DFT results

[r2SCAN+rVV10] Rb2CaGeI6 in No. 225: highest I NQR frequency = 142 MHz
[r²SCAN] K3Li(SeO3)2 in No. 164: highest O NQR frequency = 2.58 MHz
[r2SCAN+U] LiTlNpI6 in No. 163: highest I NQR frequency = 78.0 MHz